Calculated properties

## CsRb2FeCl5 (I4/mcm)
r2SCAN+U+rVV10 results
nearest-neighbour Fe–Cl distance: 2.31 Å
nearest-neighbour Rb–Cl distance: 3.23 Å
nearest-neighbour Cs–Cl distance: 3.62 Å

## Tl2USe2S2 (Immm)
r2SCAN+rVV10 results
nearest-neighbour U–S distance: 2.60 Å
nearest-neighbour U–Se distance: 2.63 Å
nearest-neighbour Tl–Se distance: 3.05 Å

## TeSO5 (P-1)
r2SCAN+rVV10 shifted to the HSE06 gap results
refractive index at 589 nm nearly normal to the ac plane: 1.87
refractive index at 589 nm in a direction 27° from the a axis: 1.90
refractive index at 589 nm at 45° to the c axis: 2.00

## discandium trisulfide (C2/c), temp. 600 K
r²SCAN results
50% thermal conductivity accumulation frequency at 100 nm grain size: 76 cm-1
90% thermal conductivity accumulation frequency at 100 nm grain size: 209 cm-1

## LaAu (P63/mmc)
LDA results
remark: doubtful: it relaxed to a cell whose proportions differ from the given one's by over 8%
heat of formation: -0.64 eV per atom

## YNiCuAl (R3m)
r²SCAN results
imaginary part of the dielectric constant due to interband transitions at 3 eV: 7.5
imaginary part of the dielectric constant due to interband transitions at 5 eV: 8.7

## CaLa4Al2 (R-3m)
r²SCAN results
nearest-neighbour La–Al distance: 3.14 Å
nearest-neighbour Ca–La distance: 3.56 Å

## amorphous Si0.62Al0.18P0.13Mg0.07O1.9
r2SCAN+rVV10 results
remark: a learned potential made the glass
volumetric mass density: 2.337 g/cc
Young's modulus of elasticity: 67.894 GPa
mean cationic coordination number ⟨CN⟩: 4.044
average bond distance: 1.662 Å
formation energy: -2.919 eV per atom

## Ca3MnCl8 (R-3m)
r2SCAN+U+rVV10 results
heat of formation: -2.42 eV per atom

## ordered Mg0.25Zn0.75Te (P-4m2), (100) face
r2SCAN+rVV10 results
surface formation energy: 0.44 J m-2

## Ca2NiSn2 (C2/m), (010) surface, ending in Ca2NiSn2 over Ca2NiSn2
r²SCAN results
surface formation energy: 1.01 J m-2

## Y3Zn2Al7 (R-3m), neutral Al-on-Zn antisite, 48-atom cell, μ_i = μ_i(pure element)
GGA-PBEsol results
formation energy: 0.44 eV

## 1T-zirconium(IV) selenide (P-3m1)
r2SCAN and r2SCAN+rVV10 results
highest LO frequency of the IR-active modes: 264 cm-1

## SrMg3Ga2 (P6/mmm)
r²SCAN results
G: 28 GPa
Young's modulus of elasticity: 68 GPa

## Ti3Co2Pt (P4/mmm)
r²SCAN results
elastic tensor component C11: 233 GPa
elastic tensor component C12: 149 GPa
elastic tensor component C13: 135 GPa
elastic tensor component C33: 259 GPa
elastic tensor component C44: 80.0 GPa
elastic tensor component C66: 76.3 GPa

## Pm-3n V3Si(110) on Cmc21 BaMgF4(010)
r2SCAN+rVV10 results
minimum distance across the interface d_min: 2.08 Å
interface dipole (ID): 1.79 eV